Q: What does r²SCAN+rVV10 give for CsLuCdTe3 in No. 63?
A: The VB1–VB2 splitting is 0.05 eV.

Q: What does r²SCAN give for Pt3ZnSi5 in No. 15?
A: The average energy of a set of vacancies is 1.15 eV.

Task: estimate the r²SCAN+rVV10 with HSE06 band edges result for strontium telluride (100) [Fm-3m] grown on Ba2HfS4(001) [I4/mmm].
Answer: valence band discontinuity ΔE_v (positive if higher in the film) 1.03 eV and conduction band discontinuity ΔE_c (positive if higher in the film) 1.61 eV

Task: estimate the r²SCAN+rVV10 result for NaSCN·2H2O in No. 2.
Answer: C45 0.9 GPa, C46 0.9 GPa and C56 0.7 GPa

Q: What does learned potential, on a structure that it relaxed and DFT didn't give for a (110)-oriented surface of Ni5Zn2SiB2 in No. 127 (slab: large)?
A: The machine-learning force field (MLFF) adsorption energy ΔE_ads of H at a geometry relaxed only with the MLFF is -0.56 eV, the ML-potential ΔE_ads(OH) on the ML-relaxed, not DFT-relaxed, structure is -1.09 eV and the ML-potential ΔE_ads(CO) on the ML-relaxed, not DFT-relaxed, structure is -1.41 eV.

Task: estimate the r²SCAN+rVV10 shifted to the HSE06 gap result for LaBi3S6 in No. 11.
Answer: calculated E_onset − E_g 0.19 eV, absorption threshold for vertical transitions at α = 10 μm⁻¹ 2.76 eV, direct contribution to the absorption coefficient at 589 nm 0.22 per μm and η_max of an ideal 0.5 μm thick solar cell (direct transitions only) 16.3 %

Task: estimate the r²SCAN result for Ca2Ag5Ga5 in No. 47.
Answer: formation energy per atom -0.26 eV per atom

Task: estimate the PET-OMAD-S (machine-learned potential) result for AgGa2Ge in No. 123.
Answer: lowest optical-branch frequency at the BZ center (negative for an imaginary mode) 17.84 cm⁻¹